| formula | space group | theory | density [g/cm³] | mean distance to the nearest neighbour [Å] |
|---|---|---|---|---|
| NiPdCu₄Zn₆ intermetallic | I4/mmm, tetragonal | r²SCAN | 8.921 | 2.533 |